- BaNiN in P4/mmm: r2SCAN unit cell volume (Z = 1) 58.47 Å³
- WTaCN in P-6m2, #187: TPSS unit cell volume (Z = 2) 86.37 Å³
- TcNb<sub>5</sub>Hf<sub>2</sub> in P4/mmm, #123: r2SCAN unit cell volume 146.7 Å³, number of formula units Z 1
- Cu<sub>3</sub>Ni in Pm-3m, #221: PBEsol unit cell volume (4 atoms) 44.13 Å³
- HgMnSeTe in P3m1, #156: PBEsol (remark: not the ground state) unit cell volume (Z = 1) 118.3 Å³, volume per atom 29.57 Å³
- AlAuHf in P-6m2, #187: PET-MAD-S 1.6 (machine-learned potential) unit cell volume (Z = 1) 53.73 Å³
- Hg<sub>2</sub>MgSe<sub>2</sub>Te in Cmc2<sub>1</sub>, #36: PBEsol unit cell volume (Z = 4) 712.6 Å³
- cubic lithium sulfide: SCAN unit cell volume (12 atoms) 183.5 Å³
- AuHg<sub>8</sub>Ag<sub>16</sub>Ge<sub>7</sub>S<sub>32</sub> in P1, #1: r2SCAN unit cell volume 1479 Å³, number of formula units Z 1
- Cu<sub>4</sub>Zr<sub>3</sub>Ge<sub>2</sub> in P-62m, #189: r2SCAN unit cell volume 142.3 Å³, number of formula units Z 1
- Ni<sub>2</sub>NdP<sub>4</sub> in Fddd, #70: PBE unit cell volume (Z = 8) 921.2 Å³, volume per atom 16.45 Å³
- C<sub>3</sub>Sb<sub>5</sub>As in P-3, #147: r2SCAN+rVV10 unit cell volume 1631 Å³, number of formula units Z 8
- ω-Zr in P6/mmm: r2SCAN unit cell volume (3 atoms) 69.45 Å³, volume per atom 23.15 Å³
- Sc3CuAl3Ge2 in P-62m: r2SCAN unit cell volume (9 atoms) 154.4 Å³
- Pd<sub>3</sub>Pt in Pmm2, #25: PET-OMAD-S (machine-learned potential) unit cell volume 58.74 Å³, number of atoms in the cell 4, volume per atom 14.68 Å³
- zinc-blende cadmium sulfide: LDA unit cell volume (Z = 4) 195.3 Å³, volume per atom 24.41 Å³